First-principles data

r2SCAN+rVV10 gives tetragonal barium iridium indium nitride (Ba2IrInN) in P4/mmm, #123 a conventional cell volume (5 atoms) of 132.7 Å³.
mBEEF predicts that cubic magnesium beryllium selenide (MgBe3Se4) in P-43m, #215 has a conventional cell volume of 154.0 Å³ and a number of formula units Z of 1.
r2SCAN predicts that tetragonal intermetallic LaY2Mg3 in P4/mmm, #123 has a unit-cell volume of 173.8 Å³ and a number of atoms in the cell of 6.
r2SCAN+rVV10 gives hexagonal ordered MnSb0.25As0.75 in P-6m2, #187 a unit cell volume (8 atoms) of 145.1 Å³.